compound	space group	case	method	remark	result
a-Al₂₅Hf₁₂.₅O₆₂.₅	-	Cr atom occupying an Al site	DFT-HSE06	this method missed its lab check; a learned potential made the glass	site-to-site standard deviation of the vertical transition level (+2 → +1) relative to the valence band maximum 0.43 eV; site-to-site standard deviation of the vertical transition level (+1 → 0) relative to the valence band maximum 0.52 eV; site-to-site standard deviation of the vertical transition level (0 → +1) relative to the valence band maximum 0.28 eV; site-to-site standard deviation of the vertical transition level (-1 → 0) relative to the valence band maximum 0.38 eV
Cu2O	Pn-3m	Cl on O's site next to interstitial H	DFT-r2SCAN	-	association energy for Cl_O• + Hᵢ× ⇌ (Cl_O-Hᵢ)• (positive if bound) 1.00 eV; association energy for Cl_O× + Hᵢ× ⇌ (Cl_O-Hᵢ)× (positive if bound) 1.14 eV
RbAs₄F₁₃	I4̄	-	DFT-r2SCAN	-	enthalpy of formation -2.4 eV atom⁻¹
NiH	Fm3̄m	-	DFT-r2SCAN	-	imaginary part of the dielectric constant due to interband transitions at 0.5 eV 24; imaginary part of the dielectric constant due to interband transitions at 0.75 eV 36; imaginary part of the dielectric constant due to interband transitions at 1 eV 26; imaginary part of the dielectric constant due to interband transitions at 1.25 eV 18; imaginary part of the dielectric constant due to interband transitions at 1.5 eV 13; imaginary part of the dielectric constant due to interband transitions at 2 eV 10
YPdAgAu	F4̄3m	-	DFT-r2SCAN	-	Pd–Ag nearest-neighbor distance 2.93 angstrom; Y–Au nearest-neighbor distance 2.93 angstrom; Y–Pd nearest-neighbor distance 2.93 angstrom
RbEu(SO4)2	C2/c	151Eu Mössbauer spectrum	DFT-r2SCAN	-	Eu isomer shift relative to EuF₃ 0.1 mm/s
YFeAl	Amm2	-	DFT-r2SCAN	-	logarithmic derivative of the magnetic moment with respect to volume 0.93; inverse volume compressibility 82.9 GPa
MgCdTe₂	Pmc2₁	(010) surface plane, MgTe termination above CdTe, from the bulk band edges	DFT-HSE06	-	E_vac − E_VBM 6.1 eV